Task: estimate the first-order quasi-harmonic phonons in HSE06 (with r2SCAN's k-mesh correction) result for InSc2N in P63/mmc.
Answer: volume at 300 K with vibrations by HSE06 17.27 Å³ per atom and share of the positive part of the expansion at 300 K that modes with a negative Grüneisen parameter cancel, by HSE06 0.00 %